Calculated properties

| compound | space group | method | result |
|---|---|---|---|
| Co<sub>2</sub>GeRuSi<sub>2</sub> | #99 | GGA-PBEsol | volume of the conventional unit cell (6 atoms) 69.38 Å³; volume per atom 11.56 Å³ |
| Ca<sub>4</sub>In<sub>5</sub>N<sub>4</sub> | #139 | r²SCAN+rVV10 | conventional cell volume (26 atoms) 484.9 Å³; volume per atom 18.65 Å³ |
| cuprite (copper(I) oxide) | - | rigid-ion Morse (force field) | unit-cell volume 77.87 Å³; number of atoms in the cell 6 |
| ScInTe3 | Fddd | r²SCAN+rVV10 | cell volume V (80 atoms) 2510 Å³; volume per atom 31.37 Å³ |